Calculated properties

monoclinic CHf4O2Zr2 (space group C2/m, No. 12) by DFT (PBEsol) → cell volume V 277.7 Å³, number of formula units Z 2, volume per atom 15.43 Å³